With r²SCAN+rVV10, we obtain for Na3TmCl6 (R-3) (remark: 4f levels left out) an energy above the hull (EAH) of 12 meV atom⁻¹ and a ρ of 2.95 g/cc. Calculations on NaErCl4 (P2/c, monoclinic) with r²SCAN+rVV10 (remark: 4f levels left out) yield an energy above the hull (EAH) of 3 meV atom⁻¹ and a ρ of 3.51 g/cc. Calculations on Fr2CoS2 (Ibam, orthorhombic) with r²SCAN+rVV10 yield an energy above the hull (EAH) of 0.0 meV atom⁻¹, a ρ of 5.86 g/cc and an energy of formation including the spin-orbit interaction of -1.011 eV atom⁻¹. With r²SCAN+rVV10, we obtain for Rb3Pa2Se5Cl2 (I4/mmm, tetragonal) an energy above the hull (EAH) of 85 meV atom⁻¹, an atomisation energy per atom of 4.47 eV atom⁻¹, a ρ of 4.71 g/cc and an energy of formation including the spin-orbit interaction of -1.783 eV atom⁻¹. With r²SCAN, we obtain for Ba5Er8Zn4O21 (I4/m, tetragonal) (remark: 4f levels left out) an energy above the hull (EAH) of 0.0 meV atom⁻¹ and a ρ of 8.27 g/cc. Calculations on PdPuO4 (P21/c, monoclinic) with r²SCAN yield an energy above the hull (EAH) of 107 meV atom⁻¹, an atomisation energy per atom of 5.02 eV atom⁻¹, a ρ of 8.55 g/cc and an energy of formation including the spin-orbit interaction of -1.956 eV atom⁻¹. Calculations on Na4MgNi4O10 (P1, triclinic) with r²SCAN+U yield an energy above the hull (EAH) of 11 meV atom⁻¹ and a ρ of 4.39 g/cc. Calculations on BaRuOF4 (Pbcm) with r²SCAN yield an energy above the hull (EAH) of 7 meV atom⁻¹, an atomisation energy per atom of 4.91 eV atom⁻¹ and a ρ of 5.55 g/cc. Calculations on MgZnTe2 (Pmc21) with r²SCAN+rVV10 yield an energy above the hull (EAH) of 21 meV atom⁻¹, an atomisation energy per atom of 2.89 eV atom⁻¹, a ρ of 4.66 g/cc and an energy of formation including the spin-orbit interaction of -0.752 eV atom⁻¹. With r²SCAN, we obtain for Li3RaP2 (C2/m, monoclinic) an energy above the hull (EAH) of 5 meV atom⁻¹, an atomisation energy per atom of 3.05 eV atom⁻¹, a ρ of 4.16 g/cc and an energy of formation including the spin-orbit interaction of -0.894 eV atom⁻¹. With r²SCAN+rVV10, we obtain for CaYAuTe3 (Cmcm) an energy above the hull (EAH) of 51 meV atom⁻¹, an atomisation energy per atom of 4.29 eV atom⁻¹, a ρ of 6.81 g/cc and an energy of formation including the spin-orbit interaction of -1.297 eV atom⁻¹. Calculations on Ba2Co(OH)6 (P21/c, monoclinic) with r²SCAN+U yield an energy above the hull (EAH) of 0.0 meV atom⁻¹ and a ρ of 4.53 g/cc. With r²SCAN, we obtain for ScCrN2 (R-3m) an energy above the hull (EAH) of 0.0 meV atom⁻¹, an atomisation energy per atom of 5.82 eV atom⁻¹ and a ρ of 5.21 g/cc. Calculations on SmAg(C2O4)(SO4)·2H2O (P21/c, monoclinic) with r²SCAN+rVV10 (remark: 4f levels left out) yield an energy above the hull (EAH) of 39 meV atom⁻¹ and a ρ of 4.02 g/cc. Calculations on Zn(AsF6)F (Imma) with r²SCAN yield an energy above the hull (EAH) of 1 meV atom⁻¹, an atomisation energy per atom of 3.54 eV atom⁻¹ and a ρ of 3.58 g/cc. With r²SCAN+rVV10, we obtain for TlCa2AcTe4 (P2/m) an energy above the hull (EAH) of 50 meV atom⁻¹, an atomisation energy per atom of 4.17 eV atom⁻¹, a ρ of 6.00 g/cc and an energy of formation including the spin-orbit interaction of -1.566 eV atom⁻¹. Calculations on CoMnB2O5 (P-1, triclinic) with r²SCAN+U yield an energy above the hull (EAH) of 15 meV atom⁻¹ and a ρ of 3.94 g/cc. Calculations on HgWO4 (C2/c, monoclinic) with r²SCAN yield an energy above the hull (EAH) of 0.0 meV atom⁻¹, an atomisation energy per atom of 5.00 eV atom⁻¹, a ρ of 9.07 g/cc and an energy of formation including the spin-orbit interaction of -1.691 eV atom⁻¹. In the lab, HgWO4 (C2/c) shows a density of 9.212 g/cm³ (monoclinic) and a formation enthalpy of -937 kJ/mol (298 K). With r²SCAN+rVV10, we obtain for BaPb2Br6 (P-31m) an energy above the hull (EAH) of 76 meV atom⁻¹, an atomisation energy per atom of 3.40 eV atom⁻¹, a ρ of 4.90 g/cc and an energy of formation including the spin-orbit interaction of -1.415 eV atom⁻¹. Calculations on danburite (CaSi2B2O8) with r²SCAN yield an energy above the hull (EAH) of 0.0 meV atom⁻¹, an atomisation energy per atom of 6.57 eV atom⁻¹ and a ρ of 2.99 g/cc. In the lab, it shows a density of 3 g/cm³ (danburite, single crystal). Calculations on KAc2I7 (Cmmm) with r²SCAN+rVV10 yield an energy above the hull (EAH) of 143 meV atom⁻¹, an atomisation energy per atom of 3.55 eV atom⁻¹, a ρ of 4.29 g/cc and an energy of formation including the spin-orbit interaction of -1.653 eV atom⁻¹. With r²SCAN+rVV10, we obtain for C9H16N3O2P (P21, monoclinic) an energy above the hull (EAH) of 236 meV atom⁻¹, an atomisation energy per atom of 4.43 eV atom⁻¹ and a ρ of 1.49 g/cc. Calculations on BaCa2MgSe4 (Cmcm, orthorhombic) with r²SCAN+rVV10 yield an energy above the hull (EAH) of 48 meV atom⁻¹, an atomisation energy per atom of 4.50 eV atom⁻¹ and a ρ of 4.16 g/cc. Calculations on K2PbO3 (P63/mcm, hexagonal) with r²SCAN yield an energy above the hull (EAH) of 0.0 meV atom⁻¹, an atomisation energy per atom of 3.58 eV atom⁻¹, a ρ of 5.70 g/cc and an energy of formation including the spin-orbit interaction of -1.361 eV atom⁻¹. With r²SCAN+rVV10, we obtain for Fr2K5O2Br3 (I4/mmm, tetragonal) an energy above the hull (EAH) of 0.0 meV atom⁻¹, a ρ of 3.96 g/cc and an energy of formation including the spin-orbit interaction of -1.608 eV atom⁻¹. With r²SCAN+U, we obtain for Mo4(P4O13)(PO4)(P2O7) (P-1, triclinic) an energy above the hull (EAH) of 21 meV atom⁻¹ and a ρ of 3.45 g/cc. With r²SCAN+U, we obtain for Cs2InPuBr6 (P21/c) an energy above the hull (EAH) of 9 meV atom⁻¹ and a ρ of 4.40 g/cc. Calculations on SO2 (Aea2) with r²SCAN+rVV10 yield an energy above the hull (EAH) of 0.0 meV atom⁻¹, an atomisation energy per atom of 3.99 eV atom⁻¹ and a ρ of 2.09 g/cc. Experimentally, SO2 (phase not stated) has a density of 1.928 g/cm³ (82 K). With r²SCAN, we obtain for Nb2Co2AlBi (I-42d, tetragonal) an energy above the hull (EAH) of 144 meV atom⁻¹, an atomisation energy per atom of 4.88 eV atom⁻¹, a ρ of 8.75 g/cc and an energy of formation including the spin-orbit interaction of -0.158 eV atom⁻¹. With r²SCAN+U, we obtain for Tl2NiSnO6 (C2, monoclinic) an energy above the hull (EAH) of 52 meV atom⁻¹, a ρ of 9.25 g/cc and an energy of formation including the spin-orbit interaction of -1.203 eV atom⁻¹. With r²SCAN, we obtain for B1 CrN an energy above the hull (EAH) of 0.0 meV atom⁻¹, an atomisation energy per atom of 5.00 eV atom⁻¹ and a ρ of 6.17 g/cc. In the lab, it shows a cohesive energy of 5.14 eV per atom (NaCl type) and a density of 6.1 g/cm³ (B1, X-ray density). Calculations on beta-Y2Si2O7 (C2/m) with r²SCAN yield an energy above the hull (EAH) of 0.0 meV atom⁻¹, an atomisation energy per atom of 6.91 eV atom⁻¹ and a ρ of 4.01 g/cc. In experiments on Y2Si2O7 (C2/m), the density is 4.05 g/cm³ (keiviite, monoclinic, thortveitite group).